According to r2SCAN, TaRhSi (Pnma) has a G-modulus of 131 GPa and a tensile modulus of 336 GPa.